r2SCAN+rVV10 gives La3RuI3 (space group P21/m) a states at the Fermi level per eV per atom of its element (La 5d) of 0.24, a states at the Fermi level per eV per atom of its element (La 4f) of 0.020, a states at the Fermi level per eV per atom of its element (Ru 4d) of 0.044 and a states at the Fermi level per eV per atom of its element (I 5p) of 0.013.
DFT (r2SCAN) gives tetragonal La₂PdZn₃Al₄ (space group P4̄m2, No. 115) a states at the Fermi level per eV per atom of its element (La 5d) of 0.82, a states at the Fermi level per eV per atom of its element (La 4f) of 0.073, a states at the Fermi level per eV per atom of its element (Pd 4d) of 0.23, a states at the Fermi level per eV per atom of its element (Zn 3d) of 0.014 and a states at the Fermi level per eV per atom of its element (Al 3p) of 0.35.
DFT (r2SCAN) gives monoclinic Sr₃In₄Sn₂ (space group C2/m, No. 12) a states at the Fermi level per eV per atom of its element (Sr 4d) of 0.20, a states at the Fermi level per eV per atom of its element (In 5s) of 0.054, a states at the Fermi level per eV per atom of its element (In 5p) of 0.16, a states at the Fermi level per eV per atom of its element (Sn 5s) of 0.043 and a states at the Fermi level per eV per atom of its element (Sn 5p) of 0.11.
DFT (r2SCAN) gives tetragonal Co₂NiRh (space group I4/mmm, No. 139) a states at the Fermi level per eV per atom of its element (Co 3d) of 0.76, a states at the Fermi level per eV per atom of its element (Ni 3d) of 0.55 and a states at the Fermi level per eV per atom of its element (Rh 4d) of 0.37.
DFT (r2SCAN) gives tetragonal Hf₂Zr (space group I4/mmm, No. 139) a states at the Fermi level per eV per atom of its element (Hf 5d) of 1.05 and a states at the Fermi level per eV per atom of its element (Zr 4d) of 1.34.
DFT (r2SCAN) gives monoclinic La₈Rh₃Ir (space group Cm, No. 8) a states at the Fermi level per eV per atom of its element (La 5d) of 0.99, a states at the Fermi level per eV per atom of its element (La 4f) of 0.087, a states at the Fermi level per eV per atom of its element (Rh 4d) of 0.15 and a states at the Fermi level per eV per atom of its element (Ir 5d) of 0.14.
DFT (r2SCAN) gives trigonal Mg₄Pd₂Zn₃ (space group P3̄m1, No. 164) a states at the Fermi level per eV per atom of its element (Pd 4d) of 0.12 and a states at the Fermi level per eV per atom of its element (Zn 3d) of 0.004.
DFT (r2SCAN) gives tetragonal MgPt₁₅Zn₄ (space group P4/mmm, No. 123) a states at the Fermi level per eV per atom of its element (Pt 5d) of 0.91 and a states at the Fermi level per eV per atom of its element (Zn 3d) of 0.023.